Formula & Space group & Theory & Result \\
\hline
monoclinic NbO$_2$ (niobium(IV) oxide) & #12 & r²SCAN & nearest neighbours (Nb–O) 1.78 Å \\
triclinic Rb$_2$U$_3$O$_8$(SeO$_3$)$_2$ & #2 & r²SCAN & nearest neighbours (Se–O) 1.69 Å; nearest neighbours (U–O) 1.80 Å; nearest neighbours (Rb–O) 2.88 Å \\
Tl3Mn2ZrTe6 & C2/m & r2SCAN+rVV10 & nearest neighbours (Mn–Te) 2.88 Å; nearest neighbours (Zr–Te) 2.91 Å; nearest neighbours (Tl–Te) 3.33 Å \\
cubic GaCr$_4$Se$_8$ & #216 & r²SCAN & nearest neighbours (Ga–Se) 2.42 Å; nearest neighbours (Cr–Se) 2.47 Å \\
Li6ZnGe2 & C2/m & r²SCAN & nearest neighbours (Zn–Ge) 2.35 Å; nearest neighbours (Li–Ge) 2.61 Å; nearest neighbours (Li–Li) 2.63 Å \\
monoclinic MnAu$_3$In & #11 & r²SCAN & nearest neighbours (Mn–Au) 2.71 Å; nearest neighbours (Au–In) 2.83 Å \\
orthorhombic ZrNb$_3$C$_4$ & #65 & r²SCAN & nearest neighbours (Nb–C) 2.23 Å; nearest neighbours (Zr–C) 2.30 Å \\
full-Heusler Fe2NbGa & Fm-3m & r²SCAN & nearest neighbours (Fe–Ga) 2.60 Å; nearest neighbours (Fe–Nb) 2.60 Å \\